DFT results

Within rev-vdW-DF2, rhombohedral BaIn2O4 (R-3m, No. 166) ([1-100]–[11-20] shear strain: +5.4%) is found to have a strain energy of 2.662 meV atom⁻¹ and a shear component of the stress tensor of 0.905 GPa.